| formula | space group | functional | result |
|---|---|---|---|
| Sn₅SSe₂Te₂ | R3m, No. 160 | DFT (r2SCAN) | unit cell volume (hexagonal axes) 874.5 Å³; number of formula units Z 3 |
| MgHgTe2 | Pmn21 | DFT-PBEsol | volume of the conventional unit cell 271.2 Å³; number of atoms in the cell 8; volume per atom 33.91 Å³ |
| GeSi₂N₄ | Pm, No. 6 | PET-OMAD-S (machine-learned potential) | unit cell volume (Z = 2) 155.1 Å³; volume per atom 11.08 Å³ |
| Fe₃Co₄Ge (iron cobalt germanide) | P4/mmm, No. 123 | LAK | unit cell volume 97.41 Å³; number of atoms in the cell 8; volume per atom 12.18 Å³ |